La2Pt6AlSi in Pmmn was studied in r2SCAN, where its energy above the ground-state hull equals 46 meV per atom, its cohesive energy of the solid equals 6.14 eV per atom, its DOS at EF equals 0.47 per eV per atom, its unrenormalised electronic heat capacity coefficient equals 11.0 mJ/(mol K²), its theoretical density equals 12.55 g/cm^3 and its E_form (SOC) equals -1.085 eV per atom.

Within r2SCAN, La2MnPt3Ga4 in P-4m2 is found to have an energy above the ground-state hull of 23 meV per atom, a cohesive energy of the solid of 4.90 eV per atom, a DOS at EF of 0.62 per eV per atom, an unrenormalised electronic heat capacity coefficient of 14.6 mJ/(mol K²), a theoretical density of 10.12 g/cm^3 and an E_form (SOC) of -0.938 eV per atom.

ScZrPd4Ga2 in P-6m2 was studied in r2SCAN, where its energy above the ground-state hull equals 23 meV per atom, its cohesive energy of the solid equals 4.80 eV per atom, its DOS at EF equals 0.63 per eV per atom, its unrenormalised electronic heat capacity coefficient equals 12.00 mJ/(mol K²) and its theoretical density equals 8.56 g/cm^3.

La2Pt6SiB in I4mm was studied in r2SCAN, where its energy above the ground-state hull equals 20 meV per atom, its cohesive energy of the solid equals 6.34 eV per atom, its DOS at EF equals 0.45 per eV per atom, its unrenormalised electronic heat capacity coefficient equals 10.6 mJ/(mol K²), its theoretical density equals 13.83 g/cm^3 and its E_form (SOC) equals -1.020 eV per atom.

Bi2Fe2O7 in Fd-3m was studied in r²SCAN+U, where its energy above the ground-state hull equals 138 meV per atom, its DOS at EF equals 0.34 per eV per atom, its unrenormalised electronic heat capacity coefficient equals 8.9 mJ/(mol K²), its theoretical density equals 7.91 g/cm^3 and its E_form (SOC) equals -1.194 eV per atom.

HfNiAs2 in P4/nmm was studied in r2SCAN, where its energy above the ground-state hull equals 54 meV per atom, its cohesive energy of the solid equals 4.88 eV per atom, its DOS at EF equals 0.35 per eV per atom, its unrenormalised electronic heat capacity coefficient equals 3.24 mJ/(mol K²), its theoretical density equals 10.07 g/cm^3 and its E_form (SOC) equals -0.685 eV per atom.

Within r2SCAN, Pd6ZnSb2 in P-62m is found to have an energy above the ground-state hull of 25 meV per atom, a cohesive energy of the solid of 3.92 eV per atom, a DOS at EF of 0.30 per eV per atom, an unrenormalised electronic heat capacity coefficient of 6.48 mJ/(mol K²), a theoretical density of 10.64 g/cm^3 and an E_form (SOC) of -0.450 eV per atom.

Within r²SCAN+rVV10, Ba2SrYS4 in P2/m is found to have an energy above the ground-state hull of 29 meV per atom, a cohesive energy of the solid of 5.28 eV per atom, a DOS at EF of 0.23 per eV per atom, an unrenormalised electronic heat capacity coefficient of 4.40 mJ/(mol K²) and a theoretical density of 4.37 g/cm^3.

BaInBi2 in C2/c was studied in r²SCAN+rVV10, where its energy above the ground-state hull equals 42 meV per atom, its cohesive energy of the solid equals 3.09 eV per atom, its DOS at EF equals 0.35 per eV per atom, its unrenormalised electronic heat capacity coefficient equals 3.28 mJ/(mol K²), its theoretical density equals 7.90 g/cm^3 and its E_form (SOC) equals -0.602 eV per atom.

Ti2RhPt6 in C2/m was studied in r2SCAN, where its energy above the ground-state hull equals 67 meV per atom, its cohesive energy of the solid equals 6.20 eV per atom, its DOS at EF equals 0.72 per eV per atom, its unrenormalised electronic heat capacity coefficient equals 15.21 mJ/(mol K²), its theoretical density equals 16.84 g/cm^3 and its E_form (SOC) equals -0.746 eV per atom.

La3IrPd in P-1 was studied in r2SCAN, where its energy above the ground-state hull equals 56 meV per atom, its cohesive energy of the solid equals 5.30 eV per atom, its DOS at EF equals 0.90 per eV per atom, its unrenormalised electronic heat capacity coefficient equals 10.55 mJ/(mol K²), its theoretical density equals 8.10 g/cm^3 and its E_form (SOC) equals -0.680 eV per atom.

Sr2PtAu3Al4 in P-4m2 was studied in r2SCAN, where its energy above the ground-state hull equals 38 meV per atom, its cohesive energy of the solid equals 4.16 eV per atom, its DOS at EF equals 0.47 per eV per atom, its unrenormalised electronic heat capacity coefficient equals 11.1 mJ/(mol K²), its theoretical density equals 8.51 g/cm^3 and its E_form (SOC) equals -0.788 eV per atom.

Within r2SCAN, ScRh2Zn in P4/mmm is found to have an energy above the ground-state hull of 22 meV per atom, a cohesive energy of the solid of 4.90 eV per atom, a DOS at EF of 0.33 per eV per atom, an unrenormalised electronic heat capacity coefficient of 3.12 mJ/(mol K²) and a theoretical density of 8.85 g/cm^3.

TiTaNiPd in P4mm was studied in r2SCAN, where its energy above the ground-state hull equals 49 meV per atom, its cohesive energy of the solid equals 5.74 eV per atom, its DOS at EF equals 0.49 per eV per atom, its unrenormalised electronic heat capacity coefficient equals 4.64 mJ/(mol K²), its theoretical density equals 11 g/cm^3 and its E_form (SOC) equals -0.397 eV per atom.

La2Ni2Al3 in C2/m was studied in r2SCAN, where its energy above the ground-state hull equals 41 meV per atom, its cohesive energy of the solid equals 4.53 eV per atom, its DOS at EF equals 0.69 per eV per atom, its unrenormalised electronic heat capacity coefficient equals 11.34 mJ/(mol K²) and its theoretical density equals 5.71 g/cm^3.

Within r2SCAN, HfRh4Al3 in R-3m is found to have an energy above the ground-state hull of 35 meV per atom, a cohesive energy of the solid of 5.96 eV per atom, a DOS at EF of 0.48 per eV per atom, an unrenormalised electronic heat capacity coefficient of 9.12 mJ/(mol K²), a theoretical density of 9.74 g/cm^3 and an E_form (SOC) of -1.095 eV per atom.

ordered Mg0.5Zn0.5Zr in Cm was studied in r2SCAN, where its energy above the ground-state hull equals 96 meV per atom, its cohesive energy of the solid equals 3.72 eV per atom, its DOS at EF equals 0.80 per eV per atom, its unrenormalised electronic heat capacity coefficient equals 3.78 mJ/(mol K²) and its theoretical density equals 5.59 g/cm^3.

Within r2SCAN, Ni4PtZn in Cmmm is found to have an energy above the ground-state hull of 64 meV per atom, a cohesive energy of the solid of 4.44 eV per atom, a DOS at EF of 0.93 per eV per atom, an unrenormalised electronic heat capacity coefficient of 13.14 mJ/(mol K²), a theoretical density of 11.61 g/cm^3 and an E_form (SOC) of -0.141 eV per atom.

Within r2SCAN, CuGa in Pnma is found to have an energy above the ground-state hull of 66 meV per atom, a cohesive energy of the solid of 3.42 eV per atom, a DOS at EF of 0.22 per eV per atom, an unrenormalised electronic heat capacity coefficient of 1.02 mJ/(mol K²) and a theoretical density of 7.89 g/cm^3.

Within r2SCAN, Cu2GaSeS2 in Cc is found to have an energy above the ground-state hull of 1 meV per atom, a cohesive energy of the solid of 3.72 eV per atom, a DOS at EF of 0.49 per eV per atom, an unrenormalised electronic heat capacity coefficient of 6.84 mJ/(mol K²) and a theoretical density of 4.91 g/cm^3.

Ca2CeTaN4 in P2/m was studied in r2SCAN, where its energy above the ground-state hull equals 80 meV per atom, its cohesive energy of the solid equals 5.86 eV per atom, its DOS at EF equals 0.36 per eV per atom, its unrenormalised electronic heat capacity coefficient equals 6.88 mJ/(mol K²), its theoretical density equals 6.90 g/cm^3 and its E_form (SOC) equals -1.455 eV per atom.

Hf4SnSb7 in Pm was studied in r2SCAN, where its energy above the ground-state hull equals 12 meV per atom, its cohesive energy of the solid equals 4.33 eV per atom, its DOS at EF equals 0.27 per eV per atom, its unrenormalised electronic heat capacity coefficient equals 7.7 mJ/(mol K²), its theoretical density equals 9.81 g/cm^3 and its E_form (SOC) equals -0.448 eV per atom.

Within r2SCAN, Pt2ZrGa in Cmcm is found to have an energy above the ground-state hull of 34 meV per atom, a cohesive energy of the solid of 6.03 eV per atom, a DOS at EF of 0.26 per eV per atom, an unrenormalised electronic heat capacity coefficient of 2.44 mJ/(mol K²), a theoretical density of 13.68 g/cm^3 and an E_form (SOC) of -1.032 eV per atom.

Within r2SCAN, Pr2MoC2 in P4_2/mnm is found to have an energy above the ground-state hull of 0.0 meV per atom, a DOS at EF of 0.46 per eV per atom, an unrenormalised electronic heat capacity coefficient of 5.45 mJ/(mol K²) and a theoretical density of 7.42 g/cm^3.

SrMg3Ir2 in P6/mmm was studied in r2SCAN, where its energy above the ground-state hull equals 71 meV per atom, its cohesive energy of the solid equals 3.81 eV per atom, its DOS at EF equals 0.47 per eV per atom, its unrenormalised electronic heat capacity coefficient equals 6.60 mJ/(mol K²), its theoretical density equals 7.26 g/cm^3 and its E_form (SOC) equals -0.266 eV per atom.

Y4Ga2O in I4/mmm was studied in r2SCAN, where its energy above the ground-state hull equals 69 meV per atom, its cohesive energy of the solid equals 4.89 eV per atom, its DOS at EF equals 0.25 per eV per atom, its unrenormalised electronic heat capacity coefficient equals 4.20 mJ/(mol K²) and its theoretical density equals 5.26 g/cm^3.

YCuAu4Ga2 in R-3m was studied in r2SCAN, where its energy above the ground-state hull equals 60 meV per atom, its cohesive energy of the solid equals 3.84 eV per atom, its DOS at EF equals 0.32 per eV per atom, its unrenormalised electronic heat capacity coefficient equals 6.00 mJ/(mol K²), its theoretical density equals 12.41 g/cm^3 and its E_form (SOC) equals -0.424 eV per atom.

Y7Zn3 in Amm2 was studied in r2SCAN, where its energy above the ground-state hull equals 117 meV per atom, its cohesive energy of the solid equals 3.45 eV per atom, its DOS at EF equals 1.03 per eV per atom, its unrenormalised electronic heat capacity coefficient equals 24.2 mJ/(mol K²) and its theoretical density equals 5.09 g/cm^3.

Within r2SCAN, HfTa2Cr8Al in P3m1 is found to have an energy above the ground-state hull of 179 meV per atom, a cohesive energy of the solid of 4.39 eV per atom, a DOS at EF of 0.62 per eV per atom, an unrenormalised electronic heat capacity coefficient of 17.6 mJ/(mol K²), a theoretical density of 9.98 g/cm^3 and an E_form (SOC) of 0.090 eV per atom.

Ba3Au2Sn2 in C2/m was studied in r2SCAN, where its energy above the ground-state hull equals 48 meV per atom, its cohesive energy of the solid equals 3.57 eV per atom, its DOS at EF equals 0.56 per eV per atom, its unrenormalised electronic heat capacity coefficient equals 9.17 mJ/(mol K²), its theoretical density equals 7.08 g/cm^3 and its E_form (SOC) equals -0.783 eV per atom.

NiMn2N2 in C2/m was studied in r2SCAN, where its energy above the ground-state hull equals 178 meV per atom, its cohesive energy of the solid equals 4.43 eV per atom, its DOS at EF equals 0.50 per eV per atom, its unrenormalised electronic heat capacity coefficient equals 5.90 mJ/(mol K²) and its theoretical density equals 5.96 g/cm^3.

Zr4CoNiP2 in Pm was studied in r2SCAN, where its energy above the ground-state hull equals 3 meV per atom, its cohesive energy of the solid equals 5.89 eV per atom, its DOS at EF equals 0.59 per eV per atom, its unrenormalised electronic heat capacity coefficient equals 11.04 mJ/(mol K²) and its theoretical density equals 6.76 g/cm^3.